DFT results

According to r2SCAN meta-GGA, InGa5P6 (indium gallium phosphide) (P-4m2) has a minimum optical phonon frequency ω_min at the Γ point (imaginary modes negative) of 61.01 1/cm, an average lattice thermal conductivity at 300 K of 49.29 W/m-K, a basal-plane (⊥ c) lattice thermal conductivity at T = 300 K of 56.91 W/m-K, a c-axis component of the lattice thermal conductivity tensor at 300 K of 34.07 W/m-K and an average κL at 300 K (isotopically pure) of 52.06 W/m-K.